Calculated properties

At the r²SCAN shifted to the HSE06 gap level, LiBaLaTeO6 (F-43m) shows a direct absorption edge (α = 10 μm⁻¹) of 5.57 eV, a direct optical absorption coefficient α at λ = 589 nm of 0.00 per μm and a η_max of an ideal 0.5 μm thick solar cell (direct transitions only) of 0.0 %.